At the DD-RSH-CAM level, the point defect V_O in α-molybdenum trioxide (#62) (4c (0.23, 0.25, 0.03)) (remark: further charges may be stable) shows a (+2/+1) level relative to the valence band maximum of 2.57 eV, a (+2/+1) level's depth below the conduction band minimum of 2.10 eV, a (+1/0) level relative to the valence band maximum of 3.58 eV and a (+1/0) level's depth below the conduction band minimum of 1.09 eV.